Simulation summary

When Ba4Sb2O (space group No. 107) is calculated with r2SCAN+rVV10, the net magnetic moment per formula unit is 0.00 μB. We ran LDA on Heusler SnCo2Fe and found that its net magnetic moment per formula unit is 4.86 μB. When HfVSe4 (space group P-3m1) is calculated with LDA (remark: another spin order may be lower), the net magnetic moment per formula unit is 1.01 μB. When TcN2Cl4 (space group I4/m) is calculated with r2SCAN+rVV10, the net magnetic moment per formula unit is 0.00 μB.